{"formula": "Y2Al3Si4", "sg": "Cmce", "xc": "r²SCAN", "CIE L*": 84, "CIELAB a* (+ red, − green)": 0.00, "b*": 2, "CIELAB chroma C*": 2}
{"formula": "BaAu2Sn", "sg": "R-3m", "xc": "r²SCAN", "CIE L*": 78, "CIELAB a* (+ red, − green)": 7, "b*": 18, "CIELAB chroma C*": 20}
{"formula": "Sr2AgAu3In4", "sg": "P-4m2", "xc": "r²SCAN", "CIE L*": 87, "CIELAB a* (+ red, − green)": -3, "b*": 10, "CIELAB chroma C*": 11}
{"formula": "CaMgZn", "sg": "Pnma", "xc": "r²SCAN", "CIE L*": 91, "CIELAB a* (+ red, − green)": -2, "b*": 7, "CIELAB chroma C*": 7}
{"formula": "RhPtGa4", "sg": "I4_1/amd", "xc": "r²SCAN", "CIE L*": 84, "CIELAB a* (+ red, − green)": 10, "b*": 23, "CIELAB chroma C*": 25}
{"formula": "AgCu2GaTe4", "sg": "I-42m", "xc": "r2SCAN+rVV10", "CIE L*": 44, "CIELAB a* (+ red, − green)": -14, "b*": -19, "CIELAB chroma C*": 24}
{"formula": "HfAsSe", "sg": "Immm", "xc": "r²SCAN", "CIE L*": 70, "CIELAB a* (+ red, − green)": 1, "b*": 0.00, "CIELAB chroma C*": 1}
{"formula": "MnAg3Au4", "sg": "I4/mmm", "xc": "r²SCAN", "CIE L*": 86, "CIELAB a* (+ red, − green)": 2, "b*": 15, "CIELAB chroma C*": 15}
{"formula": "NiPt3Ge2", "sg": "Ibam", "xc": "r²SCAN", "CIE L*": 78, "CIELAB a* (+ red, − green)": 1, "b*": 5, "CIELAB chroma C*": 5}
{"formula": "W2RhIr", "sg": "Pmmm", "xc": "r²SCAN", "CIE L*": 83, "CIELAB a* (+ red, − green)": -3, "b*": 1, "CIELAB chroma C*": 4}
{"formula": "Ta2Nb5Ir", "sg": "I4/mmm", "xc": "r²SCAN", "CIE L*": 83, "CIELAB a* (+ red, − green)": 1, "b*": 3, "CIELAB chroma C*": 4}
{"formula": "Mg5CuIn4", "sg": "P4/mmm", "xc": "r²SCAN", "CIE L*": 93, "CIELAB a* (+ red, − green)": 1, "b*": 3, "CIELAB chroma C*": 4}
{"formula": "Pt12CuIn3", "sg": "P4/mmm", "xc": "r²SCAN", "CIE L*": 84, "CIELAB a* (+ red, − green)": 0.00, "b*": 4, "CIELAB chroma C*": 4}
{"formula": "AuAs", "sg": "P4_2/mmc", "xc": "r²SCAN", "CIE L*": 75, "CIELAB a* (+ red, − green)": -1, "b*": 7, "CIELAB chroma C*": 7}
{"formula": "Ba2Mg4Sn3Bi", "sg": "P-4m2", "xc": "r²SCAN", "CIE L*": 76, "CIELAB a* (+ red, − green)": -2, "b*": -5, "CIELAB chroma C*": 6}
{"formula": "LaCoAl2", "sg": "Cmcm", "xc": "r²SCAN", "CIE L*": 77, "CIELAB a* (+ red, − green)": 1, "b*": 1, "CIELAB chroma C*": 2}